At the DFT-r2SCAN level, NbV6Mo3 in P21/m shows a net magnetic moment of 1.53 μB/formula unit.
According to r2SCAN+U, F6MoSr in R-3 has a magnetic moment of 2.0 μB/formula unit.
According to r2SCAN+rVV10, O3Pb2 in P2_1/c has a net moment per formula unit of 0.00 μB.
At the DFT (LDA) level, CoFe7 in Cmmm shows a total spin moment per formula unit of 16.90 μB.